hexagonal Hf3Si2N2(10-10) (P6_3/mmc) by r2SCAN -> r2SCAN-calculated energy of nondissociative adsorption of H2O -0.97 eV
monoclinic CsAuCl4 (C2/c) by r2SCAN (remark: doubtful: two programs disagree under PBEsol) -> m_h* (harmonic average over directions) 1.933 m_0
tetragonal RaAg2GeS4 (I-42m) by r2SCAN -> ΔE_f -0.9 eV atom⁻¹
orthorhombic Au2PbP2 (Cmcm) by HSE06 -> computed band-gap energy (incl. SOC) 0.00 eV
Mg8NiSn2 (Immm) by r2SCAN -> ΔE_f -0.1 eV atom⁻¹
orthorhombic Ca4Pt4AlCd (Pmmm) by AM05 (remark: doubtful) -> electronic DOS in a window of about ±0.2 eV centered on the Fermi energy 0.354 states/eV per atom
orthorhombic AuSn4Sb (Cmcm) by r2SCAN -> reflectivity at 450 nm 76 %, reflectivity at 550 nm 80 %, reflectivity at 633 nm 81 %, reflectivity at 650 nm 81 %
RbCaCl3 (P4/mbm), (101) surface, 4.4 Å film by r2SCAN -> surface formation energy 0.2 J/m²